Computed values

## RhPd (P-3m1, trigonal)
r2SCAN results
volume of the conventional unit cell (4 atoms): 58.60 Å³

## WNbSi2 (P4mm)
PET-OMAD-S (machine-learned potential) results
cell volume (Z = 1): 58.59 Å³

## HfMn2Ni9 (P4/mmm, tetragonal)
PBEsol results
volume of the conventional unit cell (12 atoms): 136.1 Å³
volume per atom: 11.34 Å³

## SrSeO4 (I41/amd, tetragonal)
PBEsol results
cell volume V (Z = 4): 369.5 Å³
volume per atom: 15.40 Å³

## Mn2Cu (I4/mmm, tetragonal)
r2SCAN results
unit-cell volume: 80.22 Å³
number of formula units Z: 2
volume per atom: 13.37 Å³

## LaMnON (Pmmn)
r2SCAN results
volume of the unit cell: 125.4 Å³
number of formula units Z: 2
volume per atom: 15.67 Å³

## Sc6In2O (Fm-3m)
r2SCAN results
unit-cell volume (36 atoms): 726.1 Å³
volume per atom: 20.17 Å³

## Au4O3 (I41/amd)
BEEF-vdW results
unit-cell volume: 490.5 Å³
number of formula units Z: 4
volume per atom: 17.52 Å³

## TaCu2Al5 (I4/mmm, tetragonal)
HISS results
unit cell volume (Z = 2): 231.6 Å³

## In2TeS (Fmmm, orthorhombic)
LDA results
unit cell volume: 850.4 Å³
number of formula units Z: 8

## ErMnGe (Pnma, orthorhombic)
PBE results
cell volume V (Z = 4): 226.4 Å³

## perovskite NaSbO3
r2SCAN results
volume of the conventional unit cell: 226.0 Å³
number of atoms in the cell: 20
volume per atom: 11.30 Å³